{"compound": "bixbyite In2O3", "system": "Hf_In–Zr_In center", "method": "HSE06", "M_tot (q = +2) [Bohr magnetons]": 0}
{"compound": "rhombohedral AlLaO3", "system": "N_O–Si_Al center", "method": "HSE06", "remark": "N_O–Si_Al(+5) may not be converged", "M_tot (q = +5) [Bohr magnetons]": 1}
{"compound": "zinc-blende InP", "space_group": "F-43m", "system": "Mg_In–V_In center", "method": "HSE06", "remark": "Mg_In–v_In can rearrange into a lower defect", "M_tot (q = -3) [Bohr magnetons]": 1}
{"compound": "zinc-blende GaP", "system": "O_P–V_P center", "method": "HSE06", "remark": "the host may rearrange around O_P–v_P(0); O_P–v_P can rearrange into a lower defect", "M_tot (q = 0) [Bohr magnetons]": 0}
{"compound": "ordered Hf0.5Zr0.5O2", "space_group": "Pc", "system": "O_i–O_i center, atomically ordered alloy", "method": "HSE06", "remark": "O_i–O_i(-4) may not be converged", "M_tot (q = -4) [Bohr magnetons]": 0}
{"compound": "alpha-quartz GeO2", "space_group": "P3121", "system": "Si_Ge–V_O center", "method": "HSE06", "remark": "Si_Ge–v_O(+2) may not be converged", "M_tot (q = +2) [Bohr magnetons]": 0}
{"compound": "4H-SiC", "space_group": "P63mc", "system": "C on Si's site next to Mg on Si's site", "method": "HSE06", "remark": "another spin is within 0.1 eV", "M_tot (q = +1) [Bohr magnetons]": 3, "M_tot (q = 0) [Bohr magnetons]": 2}
{"compound": "cubic BAs", "system": "Si_As–Si_B center", "method": "HSE06", "M_tot (q = 0) [Bohr magnetons]": 0}
{"compound": "monoclinic ZrO2", "system": "Ga_Zr–Sr_Zr center", "method": "HSE06", "remark": "the host may rearrange around Ga_Zr–Sr_Zr(-1)", "M_tot (q = -1) [Bohr magnetons]": 0}
{"compound": "alpha-quartz SiO2", "space_group": "P3221", "system": "C on Si's site next to Ge on Si's site", "method": "HSE06", "M_tot (q = 0) [Bohr magnetons]": 0}
{"compound": "zinc-blende GaAs", "system": "As_Ga–Te_As center", "method": "HSE06", "M_tot (q = +1) [Bohr magnetons]": 0, "M_tot (q = 0) [Bohr magnetons]": 1}
{"compound": "C", "space_group": "Fd-3m", "system": "B on C's site next to B on C's site", "method": "HSE06", "M_tot (q = 0) [Bohr magnetons]": 0, "M_tot (q = -1) [Bohr magnetons]": 1, "M_tot (q = -2) [Bohr magnetons]": 0}
{"compound": "monoclinic Ga2O3", "system": "S_O–Ti_Ga center", "method": "HSE06", "M_tot (q = +3) [Bohr magnetons]": 0, "M_tot (q = +1) [Bohr magnetons]": 0, "M_tot (q = 0) [Bohr magnetons]": 1}
{"compound": "zinc-blende CdTe", "space_group": "F-43m", "system": "Na_Cd–P_Te center", "method": "HSE06", "remark": "the host may rearrange around Na_Cd–P_Te(+2)", "M_tot (q = +2) [Bohr magnetons]": 0}
{"compound": "monoclinic HfO2", "system": "Ba_Hf–Zr_Hf center", "method": "HSE06", "remark": "the host may rearrange around Ba_Hf–Zr_Hf(0)", "M_tot (q = 0) [Bohr magnetons]": 0}
{"compound": "corundum (Al2O3)", "system": "Ca_Al–Ca_Al center", "method": "HSE06", "remark": "the host may rearrange around Ca_Al–Ca_Al(+2)", "M_tot (q = +2) [Bohr magnetons]": 2}
{"compound": "bixbyite Sc2O3", "system": "Si_Sc–H_i center", "method": "HSE06", "M_tot (q = +2) [Bohr magnetons]": 0, "M_tot (q = 0) [Bohr magnetons]": 0, "M_tot (q = -2) [Bohr magnetons]": 0}
{"compound": "2H-WS2", "space_group": "P63/mmc", "system": "O_S–O_S center", "method": "HSE06", "M_tot (q = 0) [Bohr magnetons]": 0}
{"compound": "CaF2", "space_group": "Fm-3m", "system": "point defect La_Ca", "method": "HSE06", "remark": "the host may rearrange around La_Ca(-1)", "M_tot (q = -1) [Bohr magnetons]": 0}
{"compound": "rutile SnO2", "system": "N_O–H_i center", "method": "HSE06", "M_tot (q = +2) [Bohr magnetons]": 0, "M_tot (q = +1) [Bohr magnetons]": 1, "M_tot (q = 0) [Bohr magnetons]": 0}
{"compound": "wurtzite AlN", "system": "Be_Al–Y_Al center", "method": "HSE06", "M_tot (q = 0) [Bohr magnetons]": 1, "M_tot (q = -1) [Bohr magnetons]": 0}